Computed values

Crystal & Space group & Functional & Result \\
\hline
triclinic Hg8Cd7MoTe8Se8 & P1 & r2SCAN+rVV10 & unit cell volume 1003 Å³; number of atoms in the cell 32 \\
cubic Na6MgCl8 & Fm-3m & r2SCAN+rVV10 & unit cell volume 1354 Å³; number of formula units Z 4 \\
rhombohedral Pb5C3Ge2 & R3m & PBE & cell volume (hexagonal axes, Z = 3) 720.7 Å³ \\
orthorhombic Cd7S2Se5 & Immm & PBE & unit-cell volume 641.3 Å³; number of formula units Z 2 \\
monoclinic Ba3Ta2Nb4Si4O26 & Cm & r2SCAN & cell volume 1100 Å³; number of atoms in the cell 78 \\
monoclinic Ag3Al5 & Cm & PET-MAD-S 1.6 (machine-learned potential) & cell volume 261.6 Å³; number of formula units Z 2 \\
orthorhombic MgAs2 & Pna21 & r2SCAN & cell volume 322.8 Å³; number of formula units Z 4 \\
tetragonal MgCdAt4 & I41/a & LDA & volume of the unit cell 990.5 Å³; number of atoms in the cell 24 \\
tetragonal LiMn2AgAs2 & P4/nmm & r2SCAN & volume of the conventional unit cell (Z = 2) 222.6 Å³ \\
cubic MnCo2Ge & Fm-3m & WC & cell volume V 183.0 Å³; number of atoms in the cell 16; volume per atom 11.44 Å³ \\
SrLaAuS3 & Cmcm & r2SCAN+rVV10 & cell volume V (Z = 4) 581.8 Å³ \\
monoclinic InAl3N3As & Pm & r2SCAN+SOC & unit-cell volume 112.5 Å³; number of formula units Z 1; volume per atom 14.06 Å³ \\
fergusonite-type europium orthotantalate & - & r2SCAN & volume of the unit cell 305.0 Å³; number of formula units Z 4 \\
Ba4SrZn5 & P4/mmm & PBEsol & cell volume 309.4 Å³; number of formula units Z 1 \\
monoclinic InClBr2 & Cm & r2SCAN+D3(BJ) & cell volume (16 atoms) 478.1 Å³ \\
orthorhombic CrFeAl4 & Cmmm & revTPSS & cell volume V 158.3 Å³; number of atoms in the cell 12 \\
triclinic Sb2As2OSe2S3 & P-1 & r2SCAN+D4 & unit cell volume 492.4 Å³; number of formula units Z 2 \\
rhombohedral AgCuCl6 & R-3 & CHGNet 0.3.0 (machine-learned potential) & cell volume (hexagonal axes) 543.8 Å³; number of formula units Z 3 \\
monoclinic CaAuInGa & C2/m & r2SCAN & unit-cell volume 345.4 Å³; number of formula units Z 4 \\
tetragonal MoPt2Cu & P4/mmm & r2SCAN & volume of the unit cell 57.15 Å³; number of atoms in the cell 4 \\
monoclinic ZrTi2Se6 & C2/m & rev-vdW-DF2 & volume of the unit cell (18 atoms) 423.2 Å³ \\
triclinic Hf2SSe3 & P-1 & r2SCAN+rVV10 & unit cell volume 302.7 Å³; number of atoms in the cell 12; volume per atom 25.22 Å³ \\
tetragonal NbOF2 & P4/mmm & PBE & unit-cell volume (4 atoms) 66.07 Å³ \\
trigonal InMnVCl6 & P312 & PBEsol & unit cell volume 230.1 Å³; number of formula units Z 1 \\